| Compound | Symmetry | Method | Remark | Result |
|---|---|---|---|---|
| CsBaFe4As4 | Cmmm | r²SCAN | - | net magnetic moment 0.00 μB per formula unit |
| La6Mg23Bi | Fm-3m | r²SCAN | - | magnetic moment 0.00 μB/formula unit |
| Ti8GeSi7 | P-1 | r²SCAN | - | magnetic moment 0.00 μB/formula unit |
| Cs2CuCl7 | I4/mmm | r2SCAN+rVV10 | - | magnetic moment 0.00 μB/formula unit |
| GdFe2Sb2 | I4/mmm | GGA-PBE | another spin order may be lower | total magnetic moment 12.41 μB per formula unit |
| KMn(SO4)2 | P-1 | r2SCAN+U | - | total magnetic moment 4.00 μB/formula unit |
| ScB2C2 | Pbam | r²SCAN | - | magnetic moment 0.00 μB/formula unit |
| LiSbF4 | P213 | r2SCAN+rVV10 | - | total moment μ_tot 0.00 μB per formula unit |
| Ti2BC | P21/m | r²SCAN | - | total moment μ_tot 0.00 μB per formula unit |
| LiTiS2 | P63/mmc | r²SCAN | - | total spin moment 0.00 μB per formula unit |
| NiAsO4 | I41md | r²SCAN | - | net moment 1.00 μB/formula unit |
| Cs6HgBr5 | C2/m | r2SCAN+rVV10 | - | total moment μ_tot 0.00 μB per formula unit |
| ThW2O8 | I-4 | r²SCAN | - | total magnetization per formula unit 0.00 μB |
| YCoMnF7 | Cc | r2SCAN+U | - | net moment per formula unit 0.00 μB |
| CsVO2F2 | Pnma | r²SCAN | - | magnetic moment per formula unit 0.00 μB |
| MnRhCoAl | P-42m | HSE | another spin order may be lower | total moment μ_tot 5.16 μB per formula unit |